DFT results

tin(II) oxide carbodiimide [Pccn]
functional: HSE06 hybrid DFT
calculated least direct gap: 2.35 eV
calculated band gap with spin-orbit coupling: 1.99 eV
calculated least direct gap with spin-orbit coupling: 2.34 eV

trigonal Na₄Ti₅O₁₂
functional: HSE06 hybrid DFT
calculated least direct gap: 4.25 eV
calculated band gap with spin-orbit coupling: 4.20 eV

α-cesium monoantimonide
functional: HSE06 hybrid DFT
calculated least direct gap: 1.09 eV
measured: band gap = 0.8 eV

Na₂MgP₂O₇ [R32]
functional: HSE06 hybrid DFT
calculated least direct gap: 6.18 eV
calculated band gap with spin-orbit coupling: 6.17 eV

Zn₄Se₃S [R3m]
functional: HSE06 hybrid DFT
calculated least direct gap: 2.40 eV
density: 4.93 g/cm³
energy above competing phases: 10 meV/atom

C18H15N3O [P21]
functional: HSE06 hybrid DFT
calculated least direct gap: 3.86 eV
calculated band gap with spin-orbit coupling: 3.83 eV

Ce₅Ta₂O₁₂ [C2/m]
functional: r2SCAN+U
calculated least direct gap: 0.71 eV
calculated band gap with spin-orbit coupling: 0.64 eV

C24H22N2O22V2 [P-1]
functional: r2SCAN+rVV10
calculated least direct gap: 1.37 eV

K₂Sn₂S₅ [C2/c], lattice parameters and atomic positions from r2SCAN+rVV10
functional: G0W0 from r2SCAN
calculated least direct gap: 3.00 eV

MgCdTe₂ [Pna2₁]
functional: HSE06 hybrid DFT
calculated least direct gap: 2.49 eV

Li₂BaS₂ [I4/mmm]
functional: HSE06 hybrid DFT
calculated least direct gap: 2.95 eV
calculated band gap with spin-orbit coupling: 2.94 eV

C₃₂H₂₂As₂N₄O₂ [P1̄]
functional: HSE06 hybrid DFT
calculated least direct gap: 3.93 eV
calculated band gap with spin-orbit coupling: 3.92 eV

Rb₃GaF₆ [P1̄]
functional: r2SCAN meta-GGA
calculated least direct gap: 6.96 eV

fresnoite (Ba₂TiSi₂O₈)
functional: HSE06 hybrid DFT
calculated least direct gap: 5.93 eV
calculated band gap with spin-orbit coupling: 5.85 eV

(NH₄)₂SnP₄O₁₃ [P1̄]
functional: HSE06 hybrid DFT
calculated least direct gap: 6.30 eV
calculated band gap with spin-orbit coupling: 6.30 eV
calculated least direct gap with spin-orbit coupling: 6.30 eV

TaNbO₅ [Pnma]
functional: HSE06 hybrid DFT
calculated least direct gap: 3.99 eV
calculated band gap with spin-orbit coupling: 3.97 eV
density: 4.73 g/cm³
energy above competing phases: 60 meV/atom